Crystal & Space group & Theory & Reflectivity at 450 nm [%] & Reflectivity at 550 nm [%] & Reflectivity at 633 nm [%] & Reflectivity at 650 nm [%] \\
\hline
Y2Ir & Pnma & r²SCAN & 45 & 46 & 50 & 51 \\